Calculated properties

Compound & Symmetry & System & Functional & Remark & Result & experimental value \\
\hline
cubic ZnSe(110)/cubic Ge(110) junction, lattice match 2 & - & - & r²SCAN+rVV10 with HSE06 band edges & this method missed its lab check & valence band offset of ZnSe with respect to Ge -1.60 eV; conduction band offset of ZnSe with respect to Ge 0.07 eV & the interface of Ge with ZnSe: valence band offset = 1.52 eV (in size), conduction band offset = 0.51 eV (ZnSe's edge is the higher, average of several measurements, amorphous and crystalline Ge, photoemission) \\
BiTeS & C2/m & - & r²SCAN+rVV10 & - & nearest-neighbour Bi–S distance 2.58 Å; dNN(Te–Te) 2.78 Å & - \\
SrCa5S6 & C2/m & - & DFT-r2SCAN & - & one-dimensional rms displacement of Sr atoms at 298 K 0.086 Å; one-dimensional rms displacement of Ca atoms at 298 K 0.091 Å; one-dimensional rms displacement of S atoms at 298 K 0.088 Å & - \\
MgCuO2 & Cmme & under uniaxial strain of -1.5% in the [010] direction & SevenNet-0 (machine-learned potential) & - & minimum optical phonon frequency ω_min at the Γ point (imaginary modes negative) 112.1 cm⁻¹ & - \\
Heusler Ni2NbGa & Fm-3m & - & r²SCANh & - & formation energy from the elements -0.4 eV/atom & - \\
BaScBSe4 & P21/m & - & DFT-r2SCAN & - & mass per unit volume 4.97 g/cm3 & - \\
Na2YPaSe4 & P2/m & - & r²SCAN+rVV10 & - & V/N 25 Å³ per atom & - \\
LaPd6Pt6 & Immm & - & DFT-r2SCAN & - & formation energy from the elements -0.4 eV/atom & - \\
Ag2IrCl2F4 & P-1 & - & DFT-HSE06 & - & calculated bandgap energy 1.7 eV & - \\
KLaSrF6 & P3 & - & RS-DDH & - & calculated minimum vertical band gap 11.83 eV & - \\
NaInSiS4 & Cmcm & - & DFT-r2SCAN & - & hull distance 32 meV per atom; cohesive energy (E_coh) 3.79 eV/atom; mass per unit volume 2.96 g/cm3 & - \\
La8AgZn2 & C2/m & - & DFT-r2SCAN & - & ρλ figure of merit along the worst transport axis 31.8 ×10⁻¹⁶ Ω m² & - \\
C12H24HgI2O6 & C2/m & - & r²SCAN+rVV10 & - & hull distance 194 meV per atom; cohesive energy (E_coh) 4.10 eV/atom; mass per unit volume 2.63 g/cm3; E_form (SOC) -0.340 eV/atom & - \\
SrMo3O6(PO4)2 & P21/m & at T = 300 K & r²SCAN+U & - & cubic force at classical thermal amplitudes (% of harmonic) 14 & - \\
V2Pd9Cu & P4/mmm & - & DFT-r2SCAN & - & average Bader charge of V 1.30 e; average Bader charge of Pd -0.32 e; average Bader charge of Cu 0.26 e & - \\
ZnTiN2 & I-42d & at T = 300 K & DFT-r2SCAN & - & a-axis phonon thermal conductivity κph 27 W/(m·K); b-axis lattice thermal conductivity 27 W/(m·K); c-axis lattice thermal conductivity 30 W/(m·K) & - \\